DFT results

- In3Ga5P2As6 in R3m: DFT-r2SCAN conventional cell volume (hexagonal axes, 48 atoms) 1162 Å³
- Ge10 Sc11 in I4/mmm: DFT-r2SCAN unit cell volume (Z = 4) 1617 Å³
- Co1 Zr2 in I4/mcm: EAM (force field) (remark: doubtful: it relaxed to a cell whose proportions differ from the given one's by over 8%) unit-cell volume 217.8 Å³, number of atoms in the cell 12
- B2 Os2 Re1 Y1 in Cmmm: BEEF-vdW cell volume (Z = 2) 164.3 Å³, volume per atom 13.69 Å³
- LiPrZnSb2 in P21/m: r2SCAN+rVV10 volume of the unit cell (Z = 2) 260.3 Å³
- Cu1 Hg2 In1 Se4 in Cm: DFT-r2SCAN volume of the unit cell (16 atoms) 432.1 Å³, volume per atom 27.01 Å³
- H3 Li1 Pd1 in P6/mmm: DFT-r2SCAN cell volume 139.3 Å³, number of formula units Z 3
- In1 Ir1 Sn1 in P4/nmm: DFT-r2SCAN unit cell volume (6 atoms) 128.3 Å³
- Li6TeO6 in R-3: DFT-PBE unit cell volume (hexagonal axes, Z = 3) 397.4 Å³
- PdZn5 in Cmmm: PET-MAD-S 1.6 (machine-learned potential) conventional cell volume 167.8 Å³, number of formula units Z 2, volume per atom 13.98 Å³
- Ga1 Mn1 Rh2 in Fm-3m: r2SCAN+rVV10 unit cell volume (Z = 4) 215.8 Å³, volume per atom 13.49 Å³
- Cu1 Si1 Sr2 in R3m: DFT-HSE06 unit cell volume (hexagonal axes) 388.7 Å³, number of atoms in the cell 12, volume per atom 32.40 Å³